Simulation summary

| Crystal | Space group | Theory | Result |
|---|---|---|---|
| NaPuH₂Br₈ | P1̄, No. 2 | r2SCAN+rVV10 | quadrupole coupling size (H) 0.123 MHz; highest NQR line (H) 0.093 MHz |
| CsCuCdS₂ | Cmme, No. 67 | r2SCAN+rVV10 | quadrupole coupling size (Cu) 59.9 MHz; highest NQR line (Cu) 30.4 MHz; field gradient Vzz (Cd) 2.72 ×10²¹ V/m²; field gradient's asymmetry (Cd) 0.30; field gradient Vzz (S) 1.87 ×10²¹ V/m²; field gradient's asymmetry (S) 0.41 |
| CsAlTe3 | P21/c | r2SCAN+rVV10 | quadrupole coupling size (Al) 2.24 MHz; highest NQR line (Al) 0.598 MHz |
| MnPt₅Bi | P4/mmm, No. 123 | DFT-r2SCAN | quadrupole coupling size (Bi) 140 MHz; highest NQR line (Bi) 23.4 MHz |
| Ca₂LaNi₄Al₂ | C2/m, No. 12 | DFT-r2SCAN | quadrupole coupling size (La) 71.3 MHz; highest NQR line (La) 15.2 MHz; field gradient Vzz (Al) 3.60 ×10²¹ V/m²; field gradient's asymmetry (Al) 0.26; quadrupole coupling size (Al) 12.8 MHz; highest NQR line (Al) 3.78 MHz |
| Ca8GaAl2 | C2/m | DFT-r2SCAN | quadrupole coupling size (Al) 4.61 MHz; highest NQR line (Al) 1.28 MHz |
| CoCuGa₂ | P4/mmm, No. 123 | DFT-r2SCAN | quadrupole coupling size (Cu) 12.4 MHz; highest NQR line (Cu) 6.20 MHz; field gradient Vzz (Ga) 0.53 ×10²¹ V/m²; field gradient's asymmetry (Ga) 0.00; quadrupole coupling size (Ga) 2.19 MHz; highest NQR line (Ga) 1.09 MHz |
| BaMn₄O₈ | I4/m, No. 87 | r2SCAN+U | quadrupole coupling size (Mn) 10.1 MHz; highest NQR line (Mn) 2.87 MHz |
| TaCrB | Pnma, No. 62 | DFT-r2SCAN | quadrupole coupling size (Cr) 11.5 MHz; highest NQR line (Cr) 5.93 MHz; field gradient Vzz (B) -0.16 ×10²¹ V/m²; field gradient's asymmetry (B) 0.39; quadrupole coupling size (B) 0.157 MHz; highest NQR line (B) 0.080 MHz |
| Ni2RuCu | P4/mmm | DFT-r2SCAN | quadrupole coupling size (Ru) 14.4 MHz; highest NQR line (Ru) 4.33 MHz; field gradient Vzz (Cu) 0.71 ×10²¹ V/m²; field gradient's asymmetry (Cu) 0.00; quadrupole coupling size (Cu) 3.76 MHz; highest NQR line (Cu) 1.88 MHz |
| Sc₂CrAlC | P4/mmm, No. 123 | DFT-r2SCAN | quadrupole coupling size (Cr) 50.7 MHz; highest NQR line (Cr) 25.4 MHz; field gradient Vzz (Al) -0.56 ×10²¹ V/m²; field gradient's asymmetry (Al) 0.00; quadrupole coupling size (Al) 1.99 MHz; highest NQR line (Al) 0.598 MHz |
| Hf₄Co₃Ru | I4/mmm, No. 139 | DFT-r2SCAN | quadrupole coupling size (Ru) 8.84 MHz; highest NQR line (Ru) 2.65 MHz |
| CaHf₂Rh₃ | P4/mmm, No. 123 | DFT-r2SCAN | quadrupole coupling size (Hf) 131 MHz; highest NQR line (Hf) 28.0 MHz |
| CaIrB | P6̄m2, No. 187 | DFT-r2SCAN | quadrupole coupling size (B) 1.62 MHz; highest NQR line (B) 0.808 MHz |
| Sc₂ZrPtO | P4/mmm, No. 123 | DFT-r2SCAN | quadrupole coupling size (Zr) 0.697 MHz; highest NQR line (Zr) 0.209 MHz; field gradient Vzz (O) 0.84 ×10²¹ V/m²; field gradient's asymmetry (O) 0.00; quadrupole coupling size (O) 0.523 MHz; highest NQR line (O) 0.157 MHz |
| laurionite-type Ba(OH)I | - | r2SCAN+rVV10 | quadrupole coupling size (O) 8.29 MHz; highest NQR line (O) 2.49 MHz; field gradient Vzz (H) 4.52 ×10²¹ V/m²; field gradient's asymmetry (H) 0.00; quadrupole coupling size (H) 0.312 MHz; highest NQR line (H) 0.235 MHz |